First-principles data

La2ScPt4Sn3 [P-4m2, #115] | r²SCAN | abs(C_Q) for Sc: 20.0 MHz | highest-frequency Sc NQR line: 4.28 MHz
Na3Bi2ScSe6 [C2/m, #12] | r²SCAN+rVV10 | abs(C_Q) for Sc: 0.346 MHz | highest-frequency Sc NQR line: 0.070 MHz
CsVHP3O10 [C2/c, #15] | r²SCAN+U | abs(C_Q) for V: 10.8 MHz | highest-frequency V NQR line: 2.32 MHz | electric field gradient (EFG) V_zz at hydrogen nuclei: 0.57 ×10²¹ V/m² | asymmetry parameter of the electric field gradient at H: 0.49 | abs(C_Q) for H: 0.039 MHz | highest-frequency H NQR line: 0.034 MHz
C7H9Cl4Hg2NO [P-1, #2] | r²SCAN+rVV10 | abs(C_Q) for O: 9.90 MHz | highest-frequency O NQR line: 2.63 MHz
Na2PdCr2O8 [P-1, #2] | r²SCAN | abs(C_Q) for Cr: 3.19 MHz | highest-frequency Cr NQR line: 1.83 MHz
BaNi2In3 [Cmcm, #63] | r²SCAN | abs(C_Q) for Ni: 4.89 MHz | highest-frequency Ni NQR line: 2.46 MHz
Na2Cr(AsO4)(CO3) [P2_1/m, #11] | r²SCAN+U | abs(C_Q) for As: 18.7 MHz | highest-frequency As NQR line: 9.36 MHz
NaLiYb2F8 [Cmcm, #63] | r²SCAN | abs(C_Q) for Li: 0.204 MHz | highest-frequency Li NQR line: 0.103 MHz
CsRb2H3 [P-3m1, #164] | r²SCAN+rVV10 | abs(C_Q) for Rb: 3.30 MHz | highest-frequency Rb NQR line: 1.65 MHz
In5BrCl4 [I4/m, #87] | r²SCAN+rVV10 | abs(C_Q) for Cl: 4.32 MHz | highest-frequency Cl NQR line: 2.42 MHz
CuRuTeO6 [C2/c, #15] | r²SCAN+U | abs(C_Q) for Ru: 102 MHz | highest-frequency Ru NQR line: 30.2 MHz | electric field gradient (EFG) V_zz at tellurium nuclei: 5.41 ×10²¹ V/m² | asymmetry parameter of the electric field gradient at Te: 0.15
CoPt9Ga2 [P4/mmm, #123] | r²SCAN | abs(C_Q) for Ga: 0.503 MHz | highest-frequency Ga NQR line: 0.251 MHz
ZnSO4·H2O [C2/c] | r²SCAN | abs(C_Q) for H: 0.215 MHz | highest-frequency H NQR line: 0.165 MHz | electric field gradient (EFG) V_zz at sulfur nuclei: -1.17 ×10²¹ V/m² | asymmetry parameter of the electric field gradient at S: 0.91 | abs(C_Q) for S: 1.97 MHz | highest-frequency S NQR line: 1.11 MHz
RbLiSO4 [P21/c] | r²SCAN | abs(C_Q) for Li: 0.050 MHz | highest-frequency Li NQR line: 0.026 MHz | electric field gradient (EFG) V_zz at sulfur nuclei: 0.22 ×10²¹ V/m² | asymmetry parameter of the electric field gradient at S: 0.34 | abs(C_Q) for S: 0.363 MHz | highest-frequency S NQR line: 0.185 MHz
CuZn6Ga [P4/mmm, #123] | r²SCAN | abs(C_Q) for Ga: 7.96 MHz | highest-frequency Ga NQR line: 3.98 MHz
Ca3Pd4Ge4 [I-43m, #217] | r²SCAN | abs(C_Q) for Pd: 1.93 MHz | highest-frequency Pd NQR line: 0.579 MHz | electric field gradient (EFG) V_zz at germanium nuclei: -10.2 ×10²¹ V/m² | asymmetry parameter of the electric field gradient at Ge: 0.00 | abs(C_Q) for Ge: 48.2 MHz | highest-frequency Ge NQR line: 8.04 MHz
Rb2CuIrCl6 [P-3m1, #164] | r²SCAN+rVV10 | abs(C_Q) for Cu: 3.98 MHz | highest-frequency Cu NQR line: 1.99 MHz | electric field gradient (EFG) V_zz at chlorine nuclei: 17.4 ×10²¹ V/m² | asymmetry parameter of the electric field gradient at Cl: 0.31 | abs(C_Q) for Cl: 34.3 MHz | highest-frequency Cl NQR line: 17.4 MHz
Ca2RuGa2 [Immm, #71] | r²SCAN | abs(C_Q) for Ru: 35.0 MHz | highest-frequency Ru NQR line: 9.99 MHz | electric field gradient (EFG) V_zz at gallium nuclei: -9.36 ×10²¹ V/m² | asymmetry parameter of the electric field gradient at Ga: 0.19 | abs(C_Q) for Ga: 38.7 MHz | highest-frequency Ga NQR line: 19.5 MHz
MgTi2In4 [I4/mmm] | r²SCAN | abs(C_Q) for Ti: 17.3 MHz | highest-frequency Ti NQR line: 3.67 MHz | electric field gradient (EFG) V_zz at indium nuclei: -18.0 ×10²¹ V/m² | asymmetry parameter of the electric field gradient at In: 0.99 | abs(C_Q) for In: 336 MHz | highest-frequency In NQR line: 51.3 MHz
Sc2TiCo3 [Cmmm, #65] | r²SCAN | abs(C_Q) for Ti: 5.93 MHz | highest-frequency Ti NQR line: 1.25 MHz
PdPtAuZn [P4mm, #99] | r²SCAN | abs(C_Q) for Zn: 2.69 MHz | highest-frequency Zn NQR line: 0.808 MHz
cupric perrhenate [P-1, #2] | r²SCAN+U+rVV10 | abs(C_Q) for Re: 167 MHz | highest-frequency Re NQR line: 45.8 MHz
BaMg2Sb2 [P-3m1, #164] | r²SCAN+rVV10 | abs(C_Q) for Mg: 0.052 MHz | highest-frequency Mg NQR line: 0.016 MHz | electric field gradient (EFG) V_zz at antimony nuclei: -0.89 ×10²¹ V/m² | asymmetry parameter of the electric field gradient at Sb: 0.00 | abs(C_Q) for Sb: 11.7 MHz | highest-frequency Sb NQR line: 3.52 MHz
K3Sc3HfS8 [R-3m] | r²SCAN | abs(C_Q) for Sc: 2.39 MHz | highest-frequency Sc NQR line: 0.467 MHz | electric field gradient (EFG) V_zz at hafnium nuclei: 2.64 ×10²¹ V/m² | asymmetry parameter of the electric field gradient at Hf: 0.00 | abs(C_Q) for Hf: 215 MHz | highest-frequency Hf NQR line: 46.1 MHz